First-principles data

Crystal  Symmetry  Method  Remark  Result
BiCd$_{2}$InO$_{6}$  R3  DFT (r2SCAN)  -  energy above hull 0.0 meV/atom; cohesive energy 3.71 eV/atom; density 7.86 g/cm³; formation energy with spin-orbit coupling -1.279 eV/atom
Pd(111) on WO3(010) (monoclinic tungsten trioxide structure)  -  r²SCAN+rVV10  this method failed a lab check: a work of adhesion's change between two substrates  work of separation 0.62 J/m²; work of adhesion (at most twice the metal's surface energy) 0.62 J/m²; contact angle 132 degrees